Task: estimate the rev-vdW-DF2 result for CuSn2O3 [P4/nmm].
Answer: cell volume V (12 atoms) 201.9 Å³ and volume per atom 16.82 Å³

Task: estimate the DFT-PBE result for HfZr3N4 [Cmmm].
Answer: cell volume 192.4 Å³, number of formula units Z 2 and volume per atom 12.02 Å³

Task: estimate the mBEEF result for Ru6Zr2C [Fm-3m].
Answer: unit cell volume 502.3 Å³, number of atoms in the cell 36 and volume per atom 13.95 Å³

Task: estimate the HSE12s result for AuCu4 [I4/mmm].
Answer: unit cell volume (Z = 2) 133.1 Å³

Task: estimate the MACE-MPA-0 (machine-learned potential) result for Ni5PtCo [R3m].
Answer: cell volume (hexagonal axes) 250.1 Å³ and number of atoms in the cell 21

Q: What does DFT (r2SCAN) give for La4PSb3 [Cmmm]?
A: The conventional cell volume is 533.9 Å³, the number of atoms in the cell is 16 and the volume per atom is 33.37 Å³.

Q: What does DFT (r2SCAN) give for Fe5Si2S [P4/mmm]?
A: The volume of the unit cell is 93.84 Å³ and the number of atoms in the cell is 8.

Q: What does DFT-PBE give for ThZn4 [I4/mmm]?
A: The unit cell volume is 189.2 Å³ and the number of atoms in the cell is 10.

Task: estimate the MACE-MPA-0 (machine-learned potential) result for PaSmBa2O6 [Fm-3m].
Answer: cell volume 722.8 Å³, number of atoms in the cell 40 and volume per atom 18.07 Å³

Task: estimate the DFT (r2SCAN) result for CuNb16Ge4C8Se8 [R3m].
Answer: unit cell volume (hexagonal axes) 1809 Å³ and number of formula units Z 3

Task: estimate the r2SCAN+D3(BJ) result for Al2S3 [Cmc2_1].
Answer: unit cell volume (Z = 4) 388.8 Å³ and volume per atom 19.44 Å³

Q: What does DFT-PBEsol give for RhCu2 [I4/mmm]?
A: The unit-cell volume is 73.21 Å³, the number of atoms in the cell is 6 and the volume per atom is 12.20 Å³.

Task: estimate the DFT (r2SCAN) result for Ge5Te2S8 [I-4].
Answer: unit-cell volume 1604 Å³ and number of formula units Z 4

Q: What does DFT (r2SCAN) give for AlCuMn2 [Fm-3m]?
A: The unit cell volume is 217.1 Å³ and the number of atoms in the cell is 16.

Task: estimate the MACE-MPA-0 (machine-learned potential) result for Cr3B4 [Immm].
Answer: conventional cell volume (Z = 2) 110.9 Å³ and volume per atom 7.920 Å³

Task: estimate the DFT (r2SCAN) result for Tc5Si3 [Pbam].
Answer: conventional cell volume (16 atoms) 212.8 Å³ and volume per atom 13.30 Å³

Task: estimate the DFT (r2SCAN) result for MoTi3N5 [Amm2].
Answer: volume of the unit cell 1105 Å³ and number of atoms in the cell 108

Task: estimate the r2SCAN+rVV10 result for Sn2O4Se [P21].
Answer: unit cell volume 1040 Å³, number of atoms in the cell 70 and volume per atom 14.85 Å³

Task: estimate the DFT-PBEsol result for GaNaSi [P6_3/mmc].
Answer: volume of the unit cell 133.8 Å³ and number of atoms in the cell 6

Task: estimate the DFT-PBE result for GeC2O6 [C222].
Answer: unit cell volume 193.3 Å³, number of formula units Z 2 and volume per atom 10.74 Å³

Q: What does DFT-PBEsol give for HfLi2K2Se4 [C2/m]?
A: The volume of the unit cell is 423.4 Å³, the number of formula units Z is 2 and the volume per atom is 23.52 Å³.

Task: estimate the DFT (r2SCAN) result for Al3NiPd2Zr3 [P-62m].
Answer: unit cell volume (Z = 1) 153.6 Å³

Task: estimate the PET-MAD-S 1.6 (machine-learned potential) result for VKBrCl5 [Imm2].
Answer: unit cell volume 465.7 Å³ and number of formula units Z 2

Q: What does DFT (LDA) give for Ca2CdWO6 [R3]?
A: The unit cell volume (hexagonal axes, Z = 3) is 375.6 Å³.

Q: What does SevenNet-0 (machine-learned potential) give for VHfSi [P4/nmm]?
A: The volume of the conventional unit cell (Z = 2) is 96.17 Å³.

Task: estimate the hybrid DFT (HSE06) result for Zn3CdSe2Te2 [P3m1].
Answer: unit cell volume 220.0 Å³ and number of formula units Z 1

Q: What does DFT-PBE give for Ta3Ge5Si [C2]?
A: The unit cell volume is 289.9 Å³ and the number of atoms in the cell is 18.

Q: What does DFT (r2SCAN) give for LiNaO [Pnma]?
A: The cell volume V is 117.0 Å³ and the number of formula units Z is 4.

Q: What does DFT-PBEsol give for Al4PAs2Sb [Pm]?
A: The cell volume (8 atoms) is 189.6 Å³.

Q: What does DFT (r2SCAN) give for Zr2N [P-3m1]?
A: The unit cell volume is 49.22 Å³ and the number of atoms in the cell is 3.

Task: estimate the r2SCAN+rVV10 result for ScHfC2N5 [P1].
Answer: conventional cell volume (Z = 3) 352.4 Å³

Task: estimate the rev-vdW-DF2 result for Pd3TeSSe4 [P3m1].
Answer: unit cell volume 181.4 Å³ and number of atoms in the cell 9